Calculated properties

According to EAM (force field), Co4Pd3Pt (space group I4/mmm) has a cell volume V of 208.4 Å³ and a number of atoms in the cell of 16.
According to r2SCAN+U, SrCaMn(PO$_4$)$_2$ (space group P-1, No. 2) has a cell volume V of 335.1 Å³, a number of atoms in the cell of 26 and a volume per atom of 12.89 Å³.
At the r2SCAN level, Sr$_2$ScAgO$_4$ (space group P4/mmm, No. 123) shows a cell volume V (Z = 1) of 135.4 Å³.
At the r2SCAN level, LaYAgMg (space group P4mm, No. 99) shows a cell volume V (4 atoms) of 109.6 Å³.
According to r2SCAN, Y$_2$ScAlO$_6$ (space group C2/m, No. 12) has a cell volume V (Z = 2) of 225.5 Å³.
According to r2SCAN, ZnNH (space group Pmn2$_1$, No. 31) has a cell volume V (6 atoms) of 67.08 Å³ and a volume per atom of 11.18 Å³.
According to PBEsol, Mn$_3$Fe$_2$Ge$_3$ (space group Fmmm, No. 69) has a cell volume V of 365.2 Å³ and a number of formula units Z of 4.
According to r2SCAN, Rh$_3$Ru$_5$ (space group P2/m, No. 10) has a cell volume V (Z = 1) of 109.1 Å³ and a volume per atom of 13.64 Å³.
According to r2SCAN, Ce$_2$Mn$_2$Co$_{15}$ (space group R-3m, No. 166) has a cell volume V (hexagonal axes, Z = 3) of 739.9 Å³.
According to r2SCAN, Hg$_2$AuSbF$_6$ (space group R-3, No. 148) has a cell volume V (hexagonal axes, Z = 3) of 472.2 Å³.
At the r2SCAN level, 1144-type CsSrFe4As4 shows a cell volume V of 220.8 Å³ and a number of formula units Z of 1.
At the r2SCAN level, KLaNb2O6 (space group I-42m) shows a cell volume V of 260.1 Å³ and a number of atoms in the cell of 20.
According to vdW-DF-C09, Hf3TaSe6Te2 (space group P2/m) has a cell volume V (12 atoms) of 297.5 Å³.
At the r2SCAN+rVV10 level, ullmannite-type BiIrSe shows a cell volume V of 252.7 Å³ and a number of atoms in the cell of 12.
At the WC level, Ti4Sn2CN (space group P-3m1) shows a cell volume V (Z = 1) of 116.3 Å³.
According to r2SCAN, Ta$_2$Nb (space group P-3m1, No. 164) has a cell volume V of 54.12 Å³ and a number of atoms in the cell of 3.
At the LDA level, NiZnAl (space group Pmmm) shows a cell volume V of 42.41 Å³, a number of formula units Z of 1 and a volume per atom of 14.14 Å³.
According to r2SCAN+SOC, TaNb$_2$ (space group I4/mmm, No. 139) has a cell volume V of 108.1 Å³ and a number of atoms in the cell of 6.
According to r2SCAN, InGa$_6$N$_7$ (space group R3m, No. 160) has a cell volume V (hexagonal axes) of 504.3 Å³, a number of atoms in the cell of 42 and a volume per atom of 12.01 Å³.
According to r2SCAN+rVV10, Cs$_2$SnBr$_2$Cl$_4$ (space group I4/mmm, No. 139) has a cell volume V of 572.0 Å³ and a number of formula units Z of 2.
At the r2SCANh level, Zn$_3$In$_2$S$_6$ (space group P3m1, No. 156) shows a cell volume V (11 atoms) of 236.8 Å³.
At the r2SCAN level, AgGaGe$_5$ (space group P4/mmm, No. 123) shows a cell volume V (Z = 1) of 136.0 Å³ and a volume per atom of 19.43 Å³.
According to r2SCAN, BaBiSnF$_7$ (space group P2$_1$/c, No. 14) has a cell volume V (40 atoms) of 662.8 Å³.
At the LDA level, C (space group Fd-3m) shows a cell volume V of 44.06 Å³ and a number of atoms in the cell of 8.
According to PBE, NbP (space group P-6m2) has a cell volume V of 32.02 Å³ and a number of atoms in the cell of 2.
According to PBEsol, Ti3Ni4 (space group I4/mmm) has a cell volume V of 177.2 Å³ and a number of formula units Z of 2.
According to BEEF-vdW, Cs2MgCl4 (space group I4/mmm) has a cell volume V of 464.9 Å³, a number of formula units Z of 2 and a volume per atom of 33.20 Å³.
According to r2SCAN+rVV10, Lu3Cu4Si4 (space group Immm) has a cell volume V (22 atoms) of 344.5 Å³.
At the Stillinger-Weber (force field) level, Cd$_3$ZnSe$_2$Te$_2$ (space group P3m1, No. 156) shows a cell volume V of 234.7 Å³ and a number of formula units Z of 1.
At the r2SCAN+rVV10 level, Ti(TeO$_3$)$_2$ (space group P3, No. 143) shows a cell volume V of 123.3 Å³, a number of atoms in the cell of 9 and a volume per atom of 13.70 Å³.
According to r2SCAN, FeCo8 (space group I4/mmm) has a cell volume V of 195.8 Å³ and a number of atoms in the cell of 18.
At the PET-OMat-S (machine-learned potential) level, Ga$_5$P$_2$As$_2$Sb (space group I-4m2, No. 119) shows a cell volume V of 475.1 Å³ and a number of formula units Z of 2.